compound  space group  functional  result
Ba2Bi2O5  Pbam  r²SCAN  magnetic moment per formula unit 0.00 μB
Ca9Ni8FeO18  C2/m, #12  r2SCAN+U  net magnetic moment 0.00 μB per formula unit
Sr2Ni2Si3  Cmcm  GGA-PBE  total magnetic moment 0.00 μB/formula unit
Zr2Al  I4/mmm, #139  GGA-PBE  magnetic moment 0.00 μB/formula unit